Compound, Symmetry, Theory, Result
tetragonal Al2Bi2O7Sr, I4/mmm, DFT (r2SCAN), unit cell volume (Z = 2) 302.9 Å³
monoclinic Mg2O8Sn3, C2/m, DFT (PBEsol), unit cell volume 325.2 Å³; number of atoms in the cell 26
tetragonal Co6La2Li, I4_1/amd, DFT (PBE), unit cell volume 553.0 Å³; number of formula units Z 4; volume per atom 15.36 Å³
ZrIrCuAl, P42/mmc, DFT (r2SCAN), unit cell volume 124.7 Å³; number of atoms in the cell 8
L12 PbPt3, Pm-3m, WC, unit cell volume 67.83 Å³; number of atoms in the cell 4
YCoRuP2, F222, DFT (r2SCAN), unit cell volume (20 atoms) 290.3 Å³
rhombohedral CsIBr2 (cesium dibromoiodate(I)), R-3m, r²SCAN+rVV10, unit cell volume (hexagonal axes) 460.6 Å³; number of formula units Z 3
monoclinic CuMgN5Si3, Cc, r²SCAN+rVV10, unit cell volume 406.8 Å³; number of formula units Z 4
trigonal Ca6I6O2S, P-31m, SevenNet-l3i5+D3(BJ) (machine-learned potential), unit cell volume 418.8 Å³; number of formula units Z 1
rhombohedral CdPbSSe, R3m, DFT (PBEsol), "unit cell volume (hexagonal axes, Z = 3) 286.8 Å³"
rhombohedral As7GePt4, R3, DFT (r2SCAN), "unit cell volume (hexagonal axes, 36 atoms) 654.1 Å³; volume per atom 18.17 Å³"
tetragonal GeMg2PtSr, I4mm, r²SCAN+SOC, unit cell volume 224.4 Å³; number of atoms in the cell 10
orthorhombic CaLaLiP2, Cmc2_1, DFT (r2SCAN), unit cell volume (20 atoms) 469.8 Å³
trigonal ordered Hg0.5Cd0.5Se, P3m1, SevenNet-0 (machine-learned potential), unit cell volume 121.9 Å³; number of atoms in the cell 4
Hf2S, P-3m1, PET-OMat-S (machine-learned potential), unit cell volume 58.21 Å³; number of atoms in the cell 3
triclinic AlGa6InSe4Te4, P1, r²SCAN+D3(BJ), unit cell volume 450.6 Å³; number of formula units Z 1
HBO2, Cc, DFT (r2SCAN), unit cell volume 110.1 Å³; number of formula units Z 4
orthorhombic Co6Ga2V3Zn, Immm, DFT (r2SCAN), unit cell volume (Z = 2) 278.8 Å³
BaGe2O3, Imma, SevenNet-l3i5 (machine-learned potential), unit cell volume 468.3 Å³; number of atoms in the cell 24
rhombohedral Ga2NP, R3m, DFT-LDA, unit cell volume (hexagonal axes) 183.5 Å³; number of formula units Z 3; volume per atom 15.29 Å³
hexagonal Au4RbTh, P6/mmm, DFT (r2SCAN), unit cell volume 167.4 Å³; number of atoms in the cell 6; volume per atom 27.90 Å³
rhombohedral HgIn4P4Se, R3m, PET-OMat-S (machine-learned potential), unit cell volume (hexagonal axes) 815.5 Å³; number of formula units Z 3
perovskite KNiF3, Pm-3m, DFT (r2SCAN), unit cell volume 64.40 Å³; number of atoms in the cell 5; volume per atom 12.88 Å³
cubic CGa4, Pm-3m, DFT (r2SCAN), unit cell volume (5 atoms) 79.80 Å³
Si4C3Ge, P3m1, DFT-LDA, unit cell volume 101.5 Å³; number of atoms in the cell 8
rhombohedral F3In3SSe2, R32, DFT (PBEsol), "unit cell volume (hexagonal axes, 27 atoms) 488.0 Å³"
tetragonal BeCdGeP4Sn, I-4, hybrid DFT (HSE06), unit cell volume (16 atoms) 338.6 Å³; volume per atom 21.16 Å³
monoclinic BaSiO3 (barium metasilicate), C2/c, DFT (r2SCAN), unit cell volume 1027 Å³; number of atoms in the cell 60
rhombohedral C2GeSi, R3m, DFT (r2SCAN), unit cell volume (hexagonal axes) 139.3 Å³; number of formula units Z 3; volume per atom 11.60 Å³
Heusler Rh2CuSn, Fm-3m, vdW-DF3-opt2, unit cell volume (16 atoms) 235.0 Å³; volume per atom 14.69 Å³
orthorhombic DyFeO3 (dysprosium ferrite), Pnma, DFT (r2SCAN), unit cell volume (20 atoms) 223.2 Å³; volume per atom 11.16 Å³
monoclinic Bi3K4Pb2Sb, Cm, vdW-DF2, unit cell volume (Z = 2) 933.5 Å³